Simulation summary

We ran DFT (r2SCAN) on LiGeTaO5 (space group P2_1/c) and found that its nearest neighbours (Ge–O) is 1.74 Å, its nearest neighbours (Ta–O) is 1.90 Å and its nearest neighbours (Li–O) is 1.96 Å.
When GaPd8 (space group I4/mmm) is calculated with DFT (r2SCAN), the reflectance (450 nm) is 61 %, the reflectance (550 nm) is 65 %, the reflectance (633 nm) is 67 % and the reflectance (650 nm) is 67 %.